Calculations on Ca3Cu3Mg (Cmcm) with DFT (r2SCAN) yield an unscreened Drude plasma frequency ħω_p of 4.19 eV, a minimum Drude plasma frequency over polarization directions of 3.03 eV, a first (lowest) plasmon energy of 10.20 eV, a negative of the ratio of the real to the imaginary part of the permittivity at 633 nm of 1.6, a solar absorptance of an opaque sample of 24 % and a visible transmittance T_vis at a film thickness of 10 nm of 48 %.
Calculations on As2BaLiRh2 (P-3m1) with DFT (r2SCAN) yield an unscreened Drude plasma frequency ħω_p of 4.46 eV, a minimum Drude plasma frequency over polarization directions of 3.35 eV, a first (lowest) plasmon energy of 12.43 eV, a negative of the ratio of the real to the imaginary part of the permittivity at 633 nm of 0.03, a solar absorptance of an opaque sample of 51 % and a visible transmittance T_vis at a film thickness of 10 nm of 42 %.
With DFT (r2SCAN), we obtain for GePt3 (Imma) an unscreened Drude plasma frequency ħω_p of 1.80 eV, a first (lowest) plasmon energy of 21.37 eV, a solar absorptance of an opaque sample of 42 %, a visible transmittance T_vis at a film thickness of 10 nm of 13 %, a width of the hyperbolic region of 0.00 eV and an absorptive part ε2 of the interband dielectric function averaged from 800 to 2500 nm of 34.
Calculations on BaCuGaPt (R3m) with DFT (r2SCAN) yield an unscreened Drude plasma frequency ħω_p of 5.00 eV, a minimum Drude plasma frequency over polarization directions of 2.42 eV, a first (lowest) plasmon energy of 9.97 eV, a negative of the ratio of the real to the imaginary part of the permittivity at 633 nm of 0.66, a solar absorptance of an opaque sample of 41 % and a visible transmittance T_vis at a film thickness of 10 nm of 47 %.